Simulation summary

tetragonal Fe6GaGe (P4/mmm) by DFT-r2SCAN → mean Bader charge (Fe) 0.09 e, mean Bader charge (Ga) -0.11 e, mean Bader charge (Ge) -0.44 e
rhombohedral Li8Pb3 (R-3m) by r²SCAN with spin–orbit coupling (remark: The undoped crystal's own electrons and holes change the coefficient by 10 μV/K or more up to 10²⁰ per cm³ at 300 K, up to 10²¹ at 600 K and up to 10²¹ at 900 K, and the second set's often at heavier doping and lower temperature too. Those values hang on the overlap, and on giving electrons and holes the same relaxation time. r2SCAN can close a real gap. HSE06 gives these bands no gap) → undoped conductivity over relaxation time (a, 300 K) 360 ×10¹⁸ per Ω m s, undoped conductivity over relaxation time (a, 600 K) 360 ×10¹⁸ per Ω m s, undoped conductivity over relaxation time (a, 900 K) 360 ×10¹⁸ per Ω m s, undoped conductivity over relaxation time (c, 300 K) 140 ×10¹⁸ per Ω m s, undoped conductivity over relaxation time (c, 600 K) 150 ×10¹⁸ per Ω m s, undoped conductivity over relaxation time (c, 900 K) 150 ×10¹⁸ per Ω m s